{"formula": "cubic intermetallic LiTiRhPb", "sg": "F-43m", "xc": "DFT-PBEsol", "median optical transition energy E_med [eV]": 2.353}